First-principles data

| Crystal | Symmetry | Case | Theory | Remark | Result |
|---|---|---|---|---|---|
| In3Zn2Sr3 | Cmcm | - | r2SCAN meta-GGA | - | number of electrons in occupied 3d states per Zn atom 10; mean energy of the filled zinc 3d states measured from the Fermi level -7.16 eV; number of electrons in occupied 5s states per In atom 1.6; mean energy of the filled indium 5s states measured from the Fermi level -5.25 eV; number of electrons in occupied 5p states per In atom 3.1; mean energy of the filled indium 5p states measured from the Fermi level -1.48 eV |
| TaY2LaO7 | Cmcm | - | r2SCAN+rVV10 | - | compression modulus 171 GPa |
| Zn2SrAs2 | P-3m1 | - | r2SCAN meta-GGA | - | (∂Eg/∂T)_V at 300 K -0.08 meV/K; band gap ZPR at fixed lattice parameters -36 meV; explicit electron-phonon contribution to the Eg shift at 300 K (zero-point plus thermal) -51 meV |
| In3Fe2 | P-3m1 | +1% biaxial strain in the (0001) plane | r2SCAN meta-GGA | - | mean atomic volume 19.6 Å³ per atom |
| Ga3Mg | Pm-3m | - | r2SCAN meta-GGA | - | imaginary part of the interband dielectric function at 0.5 eV 146; imaginary part of the interband dielectric function at 0.75 eV 109; imaginary part of the interband dielectric function at 1 eV 111; imaginary part of the interband dielectric function at 1.25 eV 69; imaginary part of the interband dielectric function at 1.5 eV 38; imaginary part of the interband dielectric function at 2 eV 16 |
| SnSc2As | Cmcm | - | r2SCAN meta-GGA | - | optical absorption per unit volume of a small spherical particle in water between 400 and 700 nm 12 μm²/μm³; optical absorption per unit volume of a small spherical particle in water between 700 and 1350 nm 5.4 μm²/μm³ |
| Pd5Ga | P-62m | - | DFT (PBEsol) | without LO-TO splitting | highest-frequency Γ mode without LO–TO splitting 228 1/cm |
| GaFe14Mo | Cmmm | - | r2SCAN meta-GGA | - | Fermi-level density of states 0.52 per eV per atom |
| CuAl3P2Se2 | P-4m2 | - | r2SCAN+D3(BJ)-ATM | doubtful | average high-frequency dielectric constant 7.152; static refractive index n(0) averaged over directions 2.674 |
| Al3Ag(110) surface | P4/nmm | 4.1 Å film | optB86b-vdW | - | work function φ 4.58 eV |
| ZrTe3 (zirconium tritelluride) | P2_1/m | at 300 K | r2SCAN+rVV10 | - | cutoff frequency for 50% of the phonon heat transport 43 1/cm; cutoff frequency for 90% of the phonon heat transport 88 1/cm |
| Rh6CaSi4 | P-6m2 | - | r2SCAN meta-GGA | - | mean imaginary part of the interband dielectric function from 800 to 2500 nm 31 |